Q: What does PBEsol+DMFT give for cubic MgTiRuIr in F-43m, #216 (+2% (111) biaxial strain)?
A: The linear specific heat coefficient γ is 7.332 mJ/(mol K²).

Q: What does r2SCAN, harmonic, at constant volume give for Tl2Zr3S6 in C2/m?
A: The r2SCAN harmonic phonon heat capacity at 298 K is 254 J/(mol K).

Q: What does r2SCAN+rVV10 give for amorphous Ga0.16Ge0.45Se0.39 (remark: a learned potential made the glass)?
A: The vibrational contribution to the entropy at 300 K is 4.52 k_B per atom and the energy of zero-point motion is 28.6 meV atom⁻¹.

Q: What does r²SCAN give for monoclinic Ca2Ag3F8 in C2/m, #12?
A: The energy above the convex hull is 93 meV atom⁻¹, the energy of cohesion is 4.06 eV/atom, the density of states at the Fermi energy is 0.53 per eV per atom, the unrenormalized Sommerfeld coefficient γ_0 is 16.2 mJ/(mol K²) and the mass per unit volume is 5.14 g cm⁻³.